Sr2SeS [R-3m] was studied in r2SCAN+rVV10, where its formation enthalpy equals -2.43 eV per atom. Within r2SCAN + spin-orbit coupling, electron transport in NaAlF4 [#63] is found to have a Seebeck coefficient S at T = 600 K and doping concentration 1e+18 cm⁻³ of -513 uV/K, a Seebeck coefficient S at T = 600 K and doping concentration 1e+19 cm⁻³ of -317 uV/K and a Seebeck coefficient S at T = 600 K and doping concentration 1e+20 cm⁻³ of -138 uV/K. Ga2B2N3Sb [#156] (on the lattice of Ga2B2N3As) was studied in r2SCAN, where its average DOS within approximately ±0.2 eV of the Fermi level equals 0.162 states/eV per atom. The F(O) defect in ordered In1.75Ga0.25O3 [#15] (site 8f at 0.13 0.37 0.04, in the growth that favours it most) was studied in r2SCAN with HSE06 band edges (remark: Its formation energy is below zero at every Fermi level, so either the crystal takes up this defect in bulk, or a competing phase that would limit it isn't listed), where its E_form at the VBM (q = +1) equals -2.94 eV and its E_form at the VBM (q = 0) equals -0.30 eV. Within r2SCAN, a random mixed crystal of Cu0.625Ag0.375GaSe2 [#122] is found to have a ΔE_mix of 8.8 meV atom⁻¹, a symmetric Margules parameter W of 0.150 eV per shared site, a theoretical density of 5.58 g cm⁻³ and a volume in excess of the Vegard's law prediction of -0.1 %. Zn2SnSiN4 [#31] was studied in a search for surface states (r2SCAN+rVV10), where its calculated in-gap extent of unoccupied surface states below the bulk CBM equals 0.00 eV, its calculated intrusion of filled surface bands into the bulk gap equals 0.17 eV and its calculated total in-gap energy width of surface states equals 0.17 eV. Within r2SCAN, Cs2Mg(SeO4)2·6H2O [P21/c] is found to have a n(O 2p) per atom summed over filled states of 5.0 and an O 2p-band center vs. VBM (occupied states) of -2.36 eV. Within r2SCAN, ZnBeSe2 [#31] is found to have an average QTAIM atomic volume of Zn of 13.9 Å^3, an average QTAIM atomic volume of Be of 2.5 Å^3 and an average QTAIM atomic volume of Se of 31.5 Å^3. Within r2SCAN+U, Ag2FeAlO4 [#164] (at 600 K) is found to have a cutoff frequency for 50% of the phonon heat transport of 106 cm⁻¹ and a cutoff frequency for 90% of the phonon heat transport of 310 cm⁻¹. Ca2PbSnCl8 [#10] was studied in r2SCAN+rVV10, where its V_zz at the Sn nucleus equals -1.47 ×10²¹ V/m² and its EFG asymmetry (Sn) equals 0.94. CaPtCuGa2 [#129] was studied in r2SCAN, where its worst-axis ρ_0λ equals 28.0 ×10⁻¹⁶ Ω m². ZrMnPt2 [#47] (-1% biaxial strain in the (001) plane) was studied in PBEsol (remark: not the ground state), where its cell volume per atom equals 15.3 Å³/atom. Within r2SCAN, recoil-free γ-ray resonance absorption by ruthenium-99 in Ra2CeRuO6 [#225] is found to have a Ru Mössbauer isomer shift with respect to ruthenium metal of -0.23 mm/s, a Ru Mössbauer quadrupole coupling constant e²qQ of -1.19 mm/s, a V_zz at the Ru nucleus of -15.3 ×10²¹ V/m² and an EFG asymmetry (Ru) of 0.00. Within r2SCAN, Sr2AuZnSn2 [#187] is found to have a calculated band gap including spin-orbit coupling of 0.00 eV. Within DD-RSH-CAM, Al2SiSe [I-42d] (at 4 GPa) is found to have a calculated band gap of 1.67 eV. Within r2SCAN, CaIn6 [#125] is found to have a cell volume per atom of 27.4 Å³/atom. Within r2SCAN, MoPd4 [I4/m] is found to have a cell volume per atom of 14.8 Å³/atom. Bi3SbSe3 [#11] was studied in r2SCAN+rVV10, where its energy above the hull (EAH) equals 80 meV atom⁻¹, its energy of cohesion equals 2.89 eV per atom, its theoretical density equals 7.31 g cm⁻³ and its DFT+SOC formation energy equals -0.153 eV per atom. ZnVO3 [P-1] was studied in HSE06, where its max. abs. magnetic moment per V atom (within atomic spheres) equals 0.77 μ_B. Ca2VO4 [P21/c] was studied in r2SCAN+U (remark: the magnetic order is undecided), where its maximum local moment m_max equals 0.69 μ_B, its magnetization equals 0.13 T and its lowest energy among non-FM spin configurations, referenced to FM equals 0.0 meV per magnetic atom. Sc3PdSe [#63] was studied in r2SCAN, where its ε″ (interband, 0.5 eV) equals 44, its ε″ (interband, 0.75 eV) equals 34, its ε″ (interband, 1 eV) equals 31, its ε″ (interband, 1.25 eV) equals 24, its ε″ (interband, 1.5 eV) equals 17 and its ε″ (interband, 2 eV) equals 8.5. Within optB86b-vdW, Cs2AuCuTe2 [#12] is found to have a calculated smallest direct gap of 1.620 eV. Within r2SCAN, tetragonal PbTiO3 [#99] (remark: without LO-TO splitting) is found to have a top zone-centre optical mode of 741 cm⁻¹. Measurements on PbTiO3 (P4mm) find a highest zone-centre phonon of 794 cm⁻¹ (tetragonal, single crystal, A1(LO3) mode, Raman). Electron transport in ZnBeS2 [#115] was studied in r2SCAN + spin-orbit coupling, where its Seebeck coefficient S at T = 300 K and doping concentration 1e+18 cm⁻³ equals -466 uV/K, its Seebeck coefficient S at T = 300 K and doping concentration 1e+19 cm⁻³ equals -273 uV/K, its Seebeck coefficient S at T = 300 K and doping concentration 1e+20 cm⁻³ equals -115 uV/K and its Seebeck coefficient S at T = 300 K and doping concentration 1e+21 cm⁻³ equals -36 uV/K.